When Ag₃Sn (P6̄m2, hexagonal) is calculated with r²SCAN, the absorption cross section per particle volume (C_abs/V) for a small sphere immersed in water, 400 to 700 nm is 13 μm²/μm³ and the absorption cross section per particle volume (C_abs/V) for a small sphere immersed in water, 700 to 1350 nm is 1.9 μm²/μm³.

We ran r²SCAN on Pd7AgP2 (I4/mmm) and found that its absorption cross section per particle volume (C_abs/V) for a small sphere immersed in water, 400 to 700 nm is 19 μm²/μm³ and its absorption cross section per particle volume (C_abs/V) for a small sphere immersed in water, 700 to 1350 nm is 5.6 μm²/μm³.

When HfTiFe2 (P4/mmm) is calculated with r²SCAN, the absorption cross section per particle volume (C_abs/V) for a small sphere immersed in water, 400 to 700 nm is 7.2 μm²/μm³ and the absorption cross section per particle volume (C_abs/V) for a small sphere immersed in water, 700 to 1350 nm is 3.1 μm²/μm³.

We ran r²SCAN on Zr₆CuAg (I4/mmm, tetragonal) and found that its absorption cross section per particle volume (C_abs/V) for a small sphere immersed in water, 400 to 700 nm is 16 μm²/μm³ and its absorption cross section per particle volume (C_abs/V) for a small sphere immersed in water, 700 to 1350 nm is 3.7 μm²/μm³.

When Nb2NiSi2 (C2/m) is calculated with r²SCAN, the absorption cross section per particle volume (C_abs/V) for a small sphere immersed in water, 400 to 700 nm is 12 μm²/μm³ and the absorption cross section per particle volume (C_abs/V) for a small sphere immersed in water, 700 to 1350 nm is 4.6 μm²/μm³.

We ran r²SCAN on BaPtAuZn₂ (I4mm, tetragonal) and found that its absorption cross section per particle volume (C_abs/V) for a small sphere immersed in water, 400 to 700 nm is 23 μm²/μm³ and its absorption cross section per particle volume (C_abs/V) for a small sphere immersed in water, 700 to 1350 nm is 6.0 μm²/μm³.

We ran r²SCAN+rVV10 on YScSbTe (R3m, rhombohedral) and found that its absorption cross section per particle volume (C_abs/V) for a small sphere immersed in water, 400 to 700 nm is 12 μm²/μm³ and its absorption cross section per particle volume (C_abs/V) for a small sphere immersed in water, 700 to 1350 nm is 6.8 μm²/μm³.

We ran r²SCAN on Mg3RhAg2 (P4/mmm) and found that its absorption cross section per particle volume (C_abs/V) for a small sphere immersed in water, 400 to 700 nm is 22 μm²/μm³ and its absorption cross section per particle volume (C_abs/V) for a small sphere immersed in water, 700 to 1350 nm is 3.0 μm²/μm³.